Q: What does r2SCAN give for Ir6Sn5B2 [P-62m]?
A: The unit-cell volume (Z = 1) is 214.5 Å³ and the volume per atom is 16.50 Å³.

Task: estimate the r2SCAN result for rock-salt LiBr [Fm-3m].
Answer: unit-cell volume 162.5 Å³ and number of formula units Z 4

Task: estimate the PBE result for ordered Mg0.5Cd0.5Se [P3m1].
Answer: unit-cell volume 113.4 Å³ and number of atoms in the cell 4

Q: What does r2SCAN+rVV10 give for Ba3MgUS6 [R-3c]?
A: The unit-cell volume (hexagonal axes, Z = 6) is 1725 Å³ and the volume per atom is 26.13 Å³.

Q: What does r2SCAN give for FeAs (iron arsenide) [P63/mmc]?
A: The unit-cell volume (Z = 2) is 60.28 Å³.

Task: estimate the PBEsol result for Nb5C6 [P63/mcm].
Answer: unit-cell volume 257.0 Å³ and number of atoms in the cell 22

Task: estimate the Stillinger-Weber (force field) result for Cd3Hg2S4Te [Imm2].
Answer: unit-cell volume 530.2 Å³ and number of formula units Z 2

Q: What does r2SCAN give for Fe5OsAl2 [P-4m2]?
A: The unit-cell volume (Z = 1) is 99.52 Å³.

Q: What does r2SCAN give for Li2CaCo2N2 [Cmmm]?
A: The unit-cell volume (14 atoms) is 175.8 Å³.

Task: estimate the r2SCANh result for L21 Co2TiSi.
Answer: unit-cell volume 186.4 Å³ and number of formula units Z 4

Q: What does rVV10 give for C6Cl2As2S4 [P21/c]?
A: The unit-cell volume (Z = 2) is 574.6 Å³ and the volume per atom is 20.52 Å³.

Task: estimate the r2SCANh result for Na3In2RhS6 [C2/m].
Answer: unit-cell volume (Z = 2) 474.2 Å³

Task: estimate the SevenNet-l3i5 (machine-learned potential) result for CaIr2SiGe [I4mm].
Answer: unit-cell volume (Z = 2) 177.9 Å³

Task: estimate the r2SCAN result for Cs2RbAgF6 [Fm-3m].
Answer: unit-cell volume (40 atoms) 827.6 Å³

Task: estimate the HISS+SOC result for Ag2CuSn [P4/mmm].
Answer: unit-cell volume (4 atoms) 70.62 Å³ and volume per atom 17.66 Å³

Q: What does PBEsol give for HfSiGe2O8 [Cmmm]?
A: The unit-cell volume is 234.0 Å³ and the number of atoms in the cell is 24.